Computed values

With r²SCAN+rVV10, we obtain for LaZnSi (No. 187) ((0001)-plane biaxial strain: +3%, cell clamped out of plane) a density of states within about 0.2 eV of the Fermi energy of 0.614 states/eV per atom, an average Fermi velocity of 3.711 10⁵ m/s, a strain energy E_s of 26.72 meV per atom and an average in-plane stress (tensile positive) of 6.121 GPa.

With r²SCAN, we obtain for Y3ScS6 (R3) a shear modulus μ of 30 GPa and an elastic modulus of 81 GPa.

With HSE06, we obtain for C18H18AuN6NaO2S6 (No. 2) a calculated direct band gap of 2.25 eV, a calculated E_gap with SO coupling of 2.28 eV and a calculated spin-orbit-corrected direct band-gap energy of 2.28 eV.

With r²SCAN, we obtain for La4RuPd (No. 15) a La 5d projected DOS at the Fermi level (states/eV per La atom) of 0.92, a La 4f projected DOS at the Fermi level (states/eV per La atom) of 0.094, a Ru 4d projected DOS at the Fermi level (states/eV per Ru atom) of 0.42 and a Pd 4d projected DOS at the Fermi level (states/eV per Pd atom) of 0.15.

Calculations on amorphous Te-As-Si (26 at.% As and 23 at.% Si, balance Te) with r²SCAN+rVV10 (remark: a learned potential made the glass; its conductivities tend to be high) yield a Cahill minimum lattice thermal conductivity at room temperature of 0.26 W m-1 K-1, a Cahill–Pohl κ_min(T → ∞) of 0.27 W m-1 K-1, a longitudinal elastic wave speed of 2.31 km/s and a transverse acoustic velocity of 1.28 km/s.

With r²SCAN+rVV10, we obtain for BiScSnO5 (Cmc21) a calculated density of 6.33 g/cc, a formation energy with respect to competing phases of 144 meV per atom and a cohesive energy of 5.31 eV atom⁻¹.

With r²SCAN+rVV10, we obtain for ordered CuGaTe1.5S0.5 (20-1) (No. 5) (Cu-terminated, with S beneath, from the bulk band edges) a surface ionisation energy of 4.95 eV.

With r²SCAN, we obtain for Ba2Mg15Ag2 (No. 166) a plasma frequency of 3.63 eV, a square root of the mean-square Fermi velocity of 4.96 ×10⁵ m/s, an interconnect figure of merit ρλ of 20.3 ×10⁻¹⁶ Ω m², a smallest principal plasma frequency of 3.10 eV, a largest principal value of ω_p of 4.50 eV and a resistivity–mean free path product along the best axis of 14.0 ×10⁻¹⁶ Ω m².

With r²SCAN, we obtain for Sr2Rh3Ir (No. 166) a bulk modulus K of 128 GPa.

Calculations on Mg2Cd2HgTe5 (Imm2) (-1.6% biaxial strain in the (100) plane) with r²SCAN (remark: without LO-TO splitting) yield a maximum zone-center phonon frequency (no LO-TO splitting) of 260 cm-1.

Calculations on amorphous lanthanum tantalum oxide (La0.6Ta0.4O1.9) with r²SCAN+rVV10 (remark: a learned potential made the glass; this method failed its lab check; its conductivities tend to be low) yield a κ_AF(300 K) of 0.674 W m-1 K-1 and a D_th at room temperature of 0.312 mm²/s.

Calculations on a chlorine-on-oxygen substitution (ClO) in Bi2S6O21 (No. 2) (2i site at (0.23, 0.7, 0.03), under the growth conditions most favorable for the defect) with r²SCAN with HSE06 band edges yield a defect formation energy of the +1 charge state for E_F at the valence band edge of -1.08 eV, a defect formation energy of the 0 charge state for E_F at the valence band edge of 2.61 eV and a defect formation energy of the -1 charge state for E_F at the valence band edge of 5.17 eV.

With r²SCAN+rVV10, we obtain for Cs4Re6Se13 (No. 15) an electron density-of-states effective mass of 2.1 m0, a N_C (300 K) of 7.6e+19 per cm³, an energy separation to the next conduction band of 0.09 eV, a hole mass of 1.9 m0, a hole density-of-states effective mass of 2.1 m0 and a valence-band effective DOS at room temperature of 7.6e+19 per cm³.

Calculations on p-type conduction in CaAgSeF (No. 129) with r²SCAN + spin-orbit coupling yield a highest power factor normalised by the relaxation time at room temperature with a Seebeck coefficient of magnitude no less than 100 microvolts per K of 15 ×10¹⁰ W/(m K² s).

Calculations on V3Ru2 (P4/mmm) (-2% biaxial strain in the (110) plane) with r²SCAN yield a length of lattice vector a of 2.977 Å, a lattice parameter c of 14.71 Å, a calculated density of 9.050 g/cc, a mean NN distance of 2.514 Å, a min. V–1NN distance of 2.497 Å and a largest V–ligand distance in the first coordination shell of 2.977 Å.

With r²SCAN, we obtain for TaW (Fd-3m) a shear modulus μ of 75.4 GPa, an elastic modulus of 206 GPa, a Poisson's ratio (μ) of 0.37, a calculated density of 18.1 g/cc, an incompressibility K of 259 GPa and a universal elastic anisotropy (A_U) of 0.13.

Calculations on NaTlWF6 (No. 163) with r²SCAN+U shifted to the HSE06 gap yield a long-wavelength refractive index of 1.58, an electronic part of the relative permittivity (ε_el) of 2.49, a 589 nm refractive index of 1.60, a zero-frequency electronic birefringence Δn(0) of 0.005, a Δn at 589 nm of 0.007 and a direct absorption onset at α = 1 μm⁻¹ of 3.73 eV.

Calculations on a missing oxygen atom (VO) in podlesnoite (BaCa2(CO3)2F2) (16h site at (0.2, 0.16, 0.13), under the most favorable growth conditions for the defect) with r²SCAN with HSE06 band edges (remark: further charges may be stable) yield a defect formation energy E^f for a mid-gap Fermi level of 1.87 eV.

With r²SCAN+U, we obtain for La6W7O30 (No. 148) a shear modulus μ of 57 GPa and an elastic modulus of 147 GPa.

Calculations on Th5Bi3 (P63/mcm) with r²SCAN+rVV10 yield a ρ × λ (worst axis) of 28.6 ×10⁻¹⁶ Ω m² and a spin polarisation of the current of -6 %.

Calculations on LaAgAl2 (R-3m) with r²SCAN yield a N(E_F) of 0.51 per eV per atom.

With r²SCAN+rVV10 with HSE06 band edges, we obtain for Cr on Sn's site in AgCuZnSnTe4 (I-4) a number of singly occupied orbitals in the 0 charge state of 2 and a number of singly occupied orbitals in the -1 charge state of 3.

Calculations on I41/amd Sn(100) on P42/mnm TaO2(101), fit 3 with r²SCAN+rVV10 yield an ideal work of separation (W_sep) of 1.14 J m-2, a closest atomic contact across the interface of 2.92 Å and a V_CPD of 0.892 eV.

Calculations on HfB (No. 63) with r²SCAN yield an optical absorption per unit volume of a small spherical particle in water between 400 and 700 nm of 17 μm²/μm³ and an optical absorption per unit volume of a small spherical particle in water between 700 and 1350 nm of 6.5 μm²/μm³.